First-principles data

crystal & symmetry & theory & result \\
\hline
ZrTaNb2N4 & P4/mmm & DFT (PBEsol) & unit cell volume 86.43 Å³; number of atoms in the cell 8; volume per atom 10.80 Å³ \\
Li2SnF6 & P312, No. 149 & r2SCAN meta-GGA & conventional cell volume (9 atoms) 100.1 Å³ \\